Calculated properties

* orthorhombic TcVF₇ in Cmmm: r2SCAN+U unit cell volume (36 atoms) 484.6 Å³, volume per atom 13.46 Å³
* cubic FeNaCs₂Br₆ in Fm3̄m: r2SCAN+rVV10 unit cell volume (Z = 4) 1269 Å³, volume per atom 31.72 Å³
* trigonal Hf₂N₂Te in P3̄m1: r²SCAN unit cell volume (Z = 1) 81.20 Å³
* YTiWO5N in Pna21: HSEsol unit cell volume 410.4 Å³, number of atoms in the cell 36
* orthorhombic Li₂B in Immm: r²SCAN unit cell volume 165.5 Å³, number of formula units Z 4
* tetragonal Mn₆Mo₃CrV₂ in I4mm: r²SCAN unit cell volume 294.8 Å³, number of formula units Z 2
* monoclinic V₃MoSe₈ in C2/m: DFT-LDA unit cell volume 442.5 Å³, number of formula units Z 2
* Co3Si2 in P4/mmm: GGA-PBEsol unit cell volume (Z = 2) 104.0 Å³, volume per atom 10.40 Å³
* CoSn in C2/m: GGA-PBEsol unit cell volume 253.7 Å³, number of atoms in the cell 16, volume per atom 15.86 Å³
* MgHfAs2 in R-3m: r²SCAN unit cell volume (hexagonal axes) 246.4 Å³, number of formula units Z 3
* monoclinic Hg₄TeI₂ in C2: rev-vdW-DF2 unit cell volume (14 atoms) 470.8 Å³
* orthorhombic Al₅CuMn₂ in Amm2: GGA-PBEsol unit cell volume (32 atoms) 432.6 Å³
* tetragonal CoCrV₂ in P4/mmm: PET-OMat-S (machine-learned potential) unit cell volume 48.50 Å³, number of atoms in the cell 4
* hexagonal K₈Te₇ in P6̄m2: GGA-PBE unit cell volume 646.4 Å³, number of atoms in the cell 15
* rhombohedral MoBaF₆ in R3̄: PET-OMat-S (machine-learned potential) (remark: doubtful) unit cell volume (hexagonal axes, 24 atoms) 587.6 Å³
* hexagonal Sb₃Se₃O in P6₃/m: r²SCAN unit cell volume 371.8 Å³, number of formula units Z 2
* monoclinic MnMoO₄ (manganese(II) molybdate) in P2₁: r2SCAN+U unit cell volume (Z = 2) 130.4 Å³
* AlBP2 in Pmc21: PET-OMAD-S (machine-learned potential) unit cell volume 125.2 Å³, number of formula units Z 2
* monoclinic RuLu₂O₆ in C2/c: r²SCAN unit cell volume (72 atoms) 869.8 Å³
* cubic HfOSe in P2₁3: rev-vdW-DF2 unit cell volume (Z = 4) 195.4 Å³, volume per atom 16.28 Å³
* trigonal ZrTeSe in P3m1: r2SCAN+D4 unit cell volume (3 atoms) 86.67 Å³
* Zr5SnSb3 in P63/mcm: r²SCAN unit cell volume 398.2 Å³, number of atoms in the cell 18
* trigonal WSi₃C₄ in P3m1: SevenNet-0 (machine-learned potential) unit cell volume 175.6 Å³, number of atoms in the cell 16, volume per atom 10.98 Å³
* Lu2Cu6In3GaO12 in P-31m: r2SCAN+U unit cell volume 323.5 Å³, number of atoms in the cell 24
* delta-GaSe in P63mc: CHGNet 0.3.0+D3(BJ) (machine-learned potential) unit cell volume (Z = 8) 381.3 Å³
* cubic MoHgMgO₄ in F4̄3m: r²SCAN unit cell volume (28 atoms) 625.8 Å³
* Tl2SeS in Fmmm: r2SCAN+rVV10 unit cell volume (32 atoms) 867.5 Å³
* rhombohedral TaS₂ (tantalum disulphide) in R3̄m: rVV10 unit cell volume (hexagonal axes) 182.9 Å³, number of formula units Z 3, volume per atom 20.33 Å³
* rhombohedral OsRe₂ in R3m: vdW-DF-cx unit cell volume (hexagonal axes) 129.7 Å³, number of formula units Z 3
* trigonal ordered Ga₀.₅Al₀.₅N in P3m1: GGA-PBEsol unit cell volume 43.68 Å³, number of atoms in the cell 4
* La2RuIr3 in P63/mmc: PET-OMat-S (machine-learned potential) unit cell volume (Z = 2) 230.9 Å³
* hexagonal LaB₂N₃ in P6/mmm: HSE06+D3 unit cell volume (Z = 1) 91.92 Å³, volume per atom 15.32 Å³